At the CHGNet 0.3.0+D3(BJ) (machine-learned potential) level, C6Br6 (P21/c) (+0.75% biaxial strain in the (100) plane) (remark: doubtful: it relaxed to a cell whose proportions differ from the given one's by over 8%) shows a strain energy Es of 0.090 meV atom⁻¹ and an average in-plane stress (tensile positive) of 0.094 GPa.
At the r2SCAN meta-GGA level, La2MgAu4Sn3 (P-4m2) shows a ρ_calc of 10.1 g/cm^3.
At the r2SCAN+rVV10 level, C10H10N5O6V (P-1) shows a formation energy from the elements of -0.52 eV atom⁻¹.
According to r2SCAN meta-GGA, Ca2ScGaS5 (Cmc21) (remark: without LO-TO splitting) has a highest Γ-point phonon frequency of 422 cm⁻¹.
According to r2SCAN with HSE06 band edges, Li substituting for Sr in Sr2GaTaO6 (I4/m) has an E(0/-) - E_VBM of 0.74 eV and an E_CBM - E(0/-) of 4.93 eV.
At the GAM level, Li2SrGeSe4 (I-42m) shows a lowest photon energy hν with α ≥ 10 μm⁻¹ of 2.986 eV, an optical reflectivity at a wavelength of 589 nm of 21.82 %, a n at 589 nm of 2.753, an imaginary part of the refractive index at 589 nm of 0.010, a n at 193 nm of 1.956 and an imaginary part of the refractive index at 193 nm of 1.983.
At the r2SCAN meta-GGA level, Co2NbIn (P4/mmm) shows a perceptual lightness L* of 77, an a* (CIELAB colour) of 2, a yellowness (b*) of -2 and a C* (CIELAB color) of 2.
According to DFT (PBEsol), a neutral missing Au atom in VAu (P4/nmm) (32-atom cell) has an electronic DOS in a window of about ±0.4 eV centered on the Fermi energy of 1.132 states/eV per atom.
At the r2SCAN meta-GGA level, ScNi2Cu3 (P6/mmm) shows an ε2^inter(0.5 eV) of 138, an ε2^inter(0.75 eV) of 46, an ε2^inter(1 eV) of 28, an ε2^inter(1.25 eV) of 25, an ε2^inter(1.5 eV) of 20 and an ε2^inter(2 eV) of 18.
According to r2SCAN meta-GGA, YZnSn2 (P4/nmm) (+1% biaxial strain in the (001) plane, other dimensions held) has a lowest zone-center optical phonon frequency (negative if imaginary) of 46.61 cm⁻¹.
At the r2SCAN0 level, trippkeite CuAs2O4 shows a modulus of elasticity in shear (isotropic) of 20.5 GPa, a tensile modulus (isotropic) of 52.3 GPa, a ν (polycrystalline) of 0.277, an elastic stiffness coefficient c11 of 38.9 GPa, an elastic stiffness coefficient c12 of 30.4 GPa and an elastic stiffness coefficient c13 of 18.8 GPa.
At the r2SCAN meta-GGA level, ZrTa5C5 (C2/m) shows a magnetic moment per atom of 0.00 μB/atom.
According to r2SCAN meta-GGA, Ba2CuZnO2Se2 (P3m1) has a 1D u_rms(Ba) at 0 K of 0.040 angstrom, a 1D u_rms(Cu) at 0 K of 0.053 angstrom, a 1D u_rms(Zn) at 0 K of 0.049 angstrom, a 1D u_rms(O) at 0 K of 0.063 angstrom and a 1D u_rms(Se) at 0 K of 0.045 angstrom.
At the r2SCAN meta-GGA level, Ti6AuSb (Pm-3) shows a Fermi-level DOS projected onto Ti 3d orbitals (per eV per Ti atom) of 0.79, a Fermi-level DOS projected onto Au 5d orbitals (per eV per Au atom) of 0.051, a Fermi-level DOS projected onto Sb 5s orbitals (per eV per Sb atom) of 0.022 and a Fermi-level DOS projected onto Sb 5p orbitals (per eV per Sb atom) of 0.13.
At the r2SCAN meta-GGA level, a neutral missing Co atom in CoUS3 (Pnma) (Co-rich) shows an unrelaxed defect formation energy of 1.29 eV and a change in net magnetic moment of -3 μB.
At the r2SCAN meta-GGA level, Pt6AgAuB2 (P6/mmm) shows an atomic volume of 14.7 Å³ per atom.